DFT results

With HSE06, we obtain for a Hf-site vacancy in Ca<sub>2</sub>Hf<sub>7</sub>O<sub>16</sub> (R-3) (site 18f at 0.0 0.37 0.89) a (+/0) donor level above the valence band of 1.12 eV, a (+/0) donor level below the conduction band of 4.86 eV, a (0/−) acceptor level above the valence band of 1.60 eV, a (0/−) acceptor level below the conduction band of 4.37 eV, a (3−/4−) transition level above the valence band of 2.10 eV and a (3−/4−) transition level below the conduction band of 3.88 eV. Calculations on Ti on the Sr site in tetragonal strontium titanate with DD-RSH-CAM (remark: further charges may be stable; By its imaginary polar vibration the perfect crystal would distort at 0 K, and these numbers are for the undistorted form) yield a (2+/+) double donor level above the valence band of 2.86 eV and a (2+/+) double donor level below the conduction band of 1.46 eV.